DFT results

At the GGA-PBEsol level, In3AsS3 (space group Cm) shows a cell volume V (14 atoms) of 385.0 Å³ and a volume per atom of 27.50 Å³.
According to r²SCAN+rVV10, Sn2SiS4 (space group P21/c) has a cell volume V (28 atoms) of 704.5 Å³.
According to GGA-PBEsol, ZnCdO₂ (space group C222) has a cell volume V of 329.6 Å³ and a number of formula units Z of 6.
According to r²SCAN, TiLi₂Cs₂O₄ (space group P1̄) has a cell volume V (18 atoms) of 307.1 Å³ and a volume per atom of 17.06 Å³.
At the r²SCAN level, Ti₄N₃ (space group R3̄m) shows a cell volume V (hexagonal axes, 21 atoms) of 224.1 Å³ and a volume per atom of 10.67 Å³.
According to GGA-PBEsol, CoMgGe (space group P4/nmm) has a cell volume V of 90.33 Å³ and a number of atoms in the cell of 6.
At the r²SCAN+rVV10 level, Hg₈TcAs₇P₈ (space group P1) shows a cell volume V of 566.6 Å³ and a number of formula units Z of 1.
At the HSE06 level, SnCuAg₂ (space group P4/mmm) shows a cell volume V of 71.08 Å³ and a number of atoms in the cell of 4.
According to HSE06, Li₄Cs₂Br₃Cl₃ (space group I222) has a cell volume V (Z = 2) of 672.1 Å³.
According to GGA-PBEsol, GaMn (space group P2₁3) has a cell volume V (8 atoms) of 104.9 Å³ and a volume per atom of 13.12 Å³.
According to r²SCAN+rVV10, VMnTl₂I₆ (space group Fm3̄m) has a cell volume V (40 atoms) of 1437 Å³ and a volume per atom of 35.92 Å³.
According to r²SCAN, Na2TiO3 (space group Cc) has a cell volume V (24 atoms) of 351.1 Å³.